First-principles data

La2S3 (space group Pnma), P on S's site, site 4c at 0.15 0.25 0.78, in the growth that favours it most by r²SCAN+rVV10 with HSE06 band edges (remark: further charges may be stable) -> formation energy with Fermi level at valence band top (charge +3) -1.09 eV, formation energy with Fermi level at valence band top (charge +2) -0.38 eV, formation energy with Fermi level at valence band top (charge +1) -0.13 eV, formation energy with Fermi level at valence band top (charge -1) 2.45 eV
Mg(NH₃)₂Cl₂ (space group C2/m), substitutional aluminum impurity at the magnesium site (AlMg), chemical potentials set by the host's decomposition products by r²SCAN+rVV10 with HSE06 band edges (remark: The perfect crystal gains by a distortion that a defect or a carrier set off in another calculation, so it is probably unstable at 0 K, and these numbers are for the undistorted form) -> formation energy with Fermi level at valence band top (charge +1) -2.44 eV, formation energy with Fermi level at valence band top (charge -1) 8.89 eV
Bi₃SbO₇ (space group P1̄), oxygen-site vacancy (VO), 2i site at (0.47, 0.38, 0.18), under the growth conditions most favorable for the defect by r²SCAN with HSE06 band edges (remark: further charges may be stable) -> formation energy with Fermi level at valence band top (charge +2) -2.96 eV, formation energy with Fermi level at valence band top (charge +1) -0.70 eV, formation energy with Fermi level at valence band top (charge 0) 1.26 eV
Zn8Se7S (space group F-43m), Zn vacancy, site 16e at 0.62 0.62 0.62, in the growth that favours it most by r²SCAN with HSE06 band edges -> formation energy with Fermi level at valence band top (charge +2) 1.84 eV, formation energy with Fermi level at valence band top (charge +1) 2.96 eV, formation energy with Fermi level at valence band top (charge 0) 2.42 eV, formation energy with Fermi level at valence band top (charge -1) 2.48 eV, formation energy with Fermi level at valence band top (charge -2) 3.48 eV
CuCdAlTe3 (space group Cm), V on Cu's site, in the growth that favours it most by r²SCAN+rVV10 with HSE06 band edges -> formation energy with Fermi level at valence band top (charge +2) 1.20 eV, formation energy with Fermi level at valence band top (charge +1) 1.06 eV, formation energy with Fermi level at valence band top (charge 0) 2.22 eV, formation energy with Fermi level at valence band top (charge -1) 4.09 eV
Ca₃Ga₂N₄ (space group C2/c), nitrogen-on-gallium antisite (NGa), in the growth limit that most favours this defect by r²SCAN with HSE06 band edges -> formation energy with Fermi level at valence band top (charge +2) 3.10 eV, formation energy with Fermi level at valence band top (charge +1) 4.26 eV, formation energy with Fermi level at valence band top (charge 0) 5.00 eV, formation energy with Fermi level at valence band top (charge -1) 6.76 eV, formation energy with Fermi level at valence band top (charge -3) 10.52 eV, formation energy with Fermi level at valence band top (charge -4) 13.43 eV
ordered W₀.₅Mo₀.₅Se₂ (space group P6̄m2), substitutional rhenium impurity at the tungsten site (ReW), in the growth limit that most favours this defect by r²SCAN+rVV10 with HSE06 band edges -> formation energy with Fermi level at valence band top (charge +1) -0.08 eV, formation energy with Fermi level at valence band top (charge 0) 0.98 eV, formation energy with Fermi level at valence band top (charge -1) 2.78 eV
Na3NdSc2Te6 (space group C2/m), Sc vacancy, in the growth that favours it most by r²SCAN+rVV10 with HSE06 band edges (remark: further charges may be stable) -> formation energy with Fermi level at valence band top (charge +1) 1.50 eV, formation energy with Fermi level at valence band top (charge -1) 2.54 eV, formation energy with Fermi level at valence band top (charge -2) 2.86 eV, formation energy with Fermi level at valence band top (charge -3) 3.48 eV
Ca₃Al₂O₆ (space group I4/mmm), substitutional iron impurity at the aluminum site (FeAl), in the growth limit that most favours this defect by r²SCAN with HSE06 band edges -> formation energy with Fermi level at valence band top (charge -1) 3.08 eV, formation energy with Fermi level at valence band top (charge -2) 6.87 eV, formation energy with Fermi level at valence band top (charge -3) 11.10 eV
alpha-BaCu₂Se₂, interstitial hydrogen (Hᵢ), in the growth limit that most favours this defect by r²SCAN with HSE06 band edges -> formation energy with Fermi level at valence band top (charge +1) 1.39 eV, formation energy with Fermi level at valence band top (charge 0) 1.91 eV, formation energy with Fermi level at valence band top (charge -1) 2.76 eV
C₂₂H₈F₈ (space group P1̄), hydrogen-site vacancy (VH), 2i site at (0.52, 0.44, 0.86), under the growth conditions most favorable for the defect by r²SCAN+rVV10 with HSE06 band edges -> formation energy with Fermi level at valence band top (charge +1) 2.54 eV, formation energy with Fermi level at valence band top (charge 0) 1.81 eV, formation energy with Fermi level at valence band top (charge -1) 4.79 eV
CuAlSnSe₄ (space group I4̄), copper-on-tin antisite (CuSn), in the growth limit that most favours this defect by r²SCAN+rVV10 with HSE06 band edges -> formation energy with Fermi level at valence band top (charge -2) 3.13 eV, formation energy with Fermi level at valence band top (charge -3) 4.95 eV
LaSb₅O₁₂ (space group R3̄m), interstitial hydrogen (Hᵢ), in the growth limit that most favours this defect by r²SCAN with HSE06 band edges -> formation energy with Fermi level at valence band top (charge +1) -1.93 eV, formation energy with Fermi level at valence band top (charge -1) 5.61 eV
ZnCN₂ (space group I4̄2d), substitutional phosphorus impurity at the nitrogen site (PN), chemical potentials set by the host's decomposition products by r²SCAN with HSE06 band edges (remark: further charges may be stable) -> formation energy with Fermi level at valence band top (charge +1) 2.78 eV, formation energy with Fermi level at valence band top (charge 0) 3.80 eV
SrTeSe₂ (space group Pm), substitutional arsenic impurity at the selenium site (AsSe), growth environment most conducive to this defect, lattice site 2c (-0.01, 0.25, 0.65) by r²SCAN+rVV10 with HSE06 band edges -> formation energy with Fermi level at valence band top (charge 0) 1.38 eV, formation energy with Fermi level at valence band top (charge -1) 1.45 eV
CdSiAsP (space group Cc), substitutional niobium impurity at the silicon site (NbSi), in the growth limit that most favours this defect by r²SCAN with HSE06 band edges -> formation energy with Fermi level at valence band top (charge +1) 1.79 eV, formation energy with Fermi level at valence band top (charge 0) 2.38 eV, formation energy with Fermi level at valence band top (charge -1) 3.70 eV, formation energy with Fermi level at valence band top (charge -2) 6.02 eV
DyMoO4Cl (space group C2/m), N on O's site, site 8j at 0.2 0.31 0.15, in the growth that favours it most by r²SCAN with HSE06 band edges -> formation energy with Fermi level at valence band top (charge +1) 1.82 eV, formation energy with Fermi level at valence band top (charge 0) 3.11 eV, formation energy with Fermi level at valence band top (charge -1) 4.65 eV
Y₂MgSe₄ spinel, magnesium-on-yttrium antisite (MgY), in the growth limit that most favours this defect by r²SCAN+rVV10 with HSE06 band edges (remark: further charges may be stable) -> formation energy with Fermi level at valence band top (charge +1) 1.68 eV, formation energy with Fermi level at valence band top (charge 0) 1.32 eV, formation energy with Fermi level at valence band top (charge -1) 1.75 eV
Ag₂InAlSe₄ (space group I4̄), substitutional nitrogen impurity at the selenium site (NSe), in the growth limit that most favours this defect by r²SCAN+rVV10 with HSE06 band edges -> formation energy with Fermi level at valence band top (charge +1) 3.91 eV, formation energy with Fermi level at valence band top (charge 0) 3.24 eV, formation energy with Fermi level at valence band top (charge -1) 3.70 eV
skutterudite Co₂Ge₃S₃ (space group R3̄), sulfur-site vacancy (VS), 18f position, fractional coordinates 0.05, 0.45, 0.1, synthesis conditions most favouring the defect by r²SCAN with HSE06 band edges (remark: further charges may be stable) -> formation energy with Fermi level at valence band top (charge +2) 2.59 eV, formation energy with Fermi level at valence band top (charge +1) 2.48 eV, formation energy with Fermi level at valence band top (charge 0) 2.36 eV, formation energy with Fermi level at valence band top (charge -1) 3.23 eV, formation energy with Fermi level at valence band top (charge -2) 4.27 eV
ordered CdSe₀.₂₅S₀.₇₅ (space group R3m), substitutional lithium impurity at the cadmium site (LiCd), under growth conditions most conducive to the defect, on the 3a site at (0, 0, 0.75) by r²SCAN+rVV10 with HSE06 band edges -> formation energy with Fermi level at valence band top (charge +1) 1.33 eV, formation energy with Fermi level at valence band top (charge 0) 1.06 eV, formation energy with Fermi level at valence band top (charge -1) 1.20 eV
K₂AgSb₃O₉ (space group Pn3̄), antimony-on-silver antisite (SbAg), in the growth limit that most favours this defect by r²SCAN with HSE06 band edges (remark: further charges may be stable) -> formation energy with Fermi level at valence band top (charge +2) -1.11 eV, formation energy with Fermi level at valence band top (charge +1) 0.36 eV
ordered In₀.₂₅Al₀.₇₅P (space group P4̄3m), aluminum-on-indium antisite (AlIn), in the growth limit that most favours this defect by r²SCAN with HSE06 band edges -> formation energy with Fermi level at valence band top (charge 0) -0.06 eV
Hg₂(AsO₄)F (space group C2/c), fluorine-site vacancy (VF), chemical potentials set by the host's decomposition products by r²SCAN with HSE06 band edges -> formation energy with Fermi level at valence band top (charge +1) -1.26 eV, formation energy with Fermi level at valence band top (charge 0) 0.92 eV
CsK2Ho(PO4)2 (space group P-3m1), Cs vacancy, in the growth that favours it most by r²SCAN with HSE06 band edges (remark: further charges may be stable) -> formation energy with Fermi level at valence band top (charge 0) 1.55 eV, formation energy with Fermi level at valence band top (charge -1) 3.12 eV
Ba₃Ti₂O₇ (space group Fmm2), substitutional carbon impurity at the oxygen site (CO), Wyckoff position 16e (0.24, 0.09, 0.27), at the chemical potential limit most favorable to the defect by r²SCAN with HSE06 band edges -> formation energy with Fermi level at valence band top (charge -1) 6.55 eV, formation energy with Fermi level at valence band top (charge -2) 9.36 eV
DyPS₄ (space group I4₁/acd), substitutional hafnium impurity at the dysprosium site (HfDy), under growth conditions most conducive to the defect, on the 8a site at (0, 0.25, 0.38) by r²SCAN with HSE06 band edges (remark: further charges may be stable) -> formation energy with Fermi level at valence band top (charge +1) -0.47 eV, formation energy with Fermi level at valence band top (charge -1) 4.27 eV
BaTe₃ (space group P4̄2₁m), barium-site vacancy (VBa), in the growth limit that most favours this defect by r²SCAN+rVV10 with HSE06 band edges -> formation energy with Fermi level at valence band top (charge -2) 2.37 eV
zinc-blende GeSi (space group F-43m), Fe on Si's site, in the growth that favours it most by r²SCAN with HSE06 band edges (remark: further charges may be stable) -> formation energy with Fermi level at valence band top (charge 0) 2.81 eV, formation energy with Fermi level at valence band top (charge -1) 3.49 eV, formation energy with Fermi level at valence band top (charge -2) 4.63 eV
Be₂Sn₂As₃P (space group C2), substitutional carbon impurity at the arsenic site (CAs), growth environment most conducive to this defect, lattice site 4c (0.25, 0.74, 0.7) by r²SCAN with HSE06 band edges -> formation energy with Fermi level at valence band top (charge 0) 2.83 eV, formation energy with Fermi level at valence band top (charge -1) 2.86 eV
wolframite-type InVO₄, indium-on-vanadium antisite (In(V)), in the growth limit that most favours this defect by r²SCAN with HSE06 band edges (remark: further charges may be stable) -> formation energy with Fermi level at valence band top (charge -1) 5.16 eV, formation energy with Fermi level at valence band top (charge -2) 6.13 eV
yttrium gallium garnet (Y₃Ga₅O₁₂), oxygen-site vacancy (VO), in the growth limit that most favours this defect by r²SCAN with HSE06 band edges (remark: further charges may be stable) -> formation energy with Fermi level at valence band top (charge +2) -4.53 eV, formation energy with Fermi level at valence band top (charge +1) -1.73 eV, formation energy with Fermi level at valence band top (charge 0) 1.29 eV